Ba8Cu3Au3Zn2 in P1 | HSEsol | calculated VBM–CBM gap: 0.00 eV
Ta3AsO10 in P1 | DD-r2SCANH with spin-orbit coupling | calculated VBM–CBM gap: 4.85 eV